MACE-MPA-0 (machine-learned potential) predicts that TaSbO5 [Pm] (remark: doubtful) has a volume of the conventional unit cell (7 atoms) of 99.66 Å³.
r²SCAN+D4 predicts that RhOF [Pmmn] has a volume of the conventional unit cell (6 atoms) of 68.82 Å³.
r²SCAN+U gives CuCoMnF6 [Pc] a volume of the conventional unit cell of 215.6 Å³, a number of atoms in the cell of 18 and a volume per atom of 11.98 Å³.
r²SCAN gives LaTiNO2 [Pmma] a volume of the conventional unit cell (10 atoms) of 123.1 Å³.
HSE predicts that AlB2-type niobium diboride [P6/mmm] has a volume of the conventional unit cell of 27.26 Å³ and a number of atoms in the cell of 3.
r²SCAN predicts that Sc2TiN3 [Cmmm] has a volume of the conventional unit cell (24 atoms) of 255.7 Å³.
r²SCAN predicts that La2(CN2)NCl [Cmmm] has a volume of the conventional unit cell of 511.0 Å³, a number of formula units Z of 4 and a volume per atom of 18.25 Å³.
r²SCAN gives HfAu2 [I4/mmm] a volume of the conventional unit cell of 110.1 Å³, a number of atoms in the cell of 6 and a volume per atom of 18.35 Å³.